First-principles data

Within PET-OMat-S+D3(BJ) (machine-learned potential), In2Te2BrI in Cm is found to have a cell volume V of 439.1 Å³, a number of atoms in the cell of 12 and a volume per atom of 36.59 Å³.